Calculated properties

When tetragonal TaTe₄ (tantalum tetratelluride) [P4/mcc] is calculated with PET-OMAD-S (machine-learned potential), the unit cell volume is 288.4 Å³ and the number of atoms in the cell is 10.
When rhombohedral Y₈P₃Se₄S [R3̄m] is calculated with r²SCAN, the volume of the unit cell (hexagonal axes, 48 atoms) is 1116 Å³.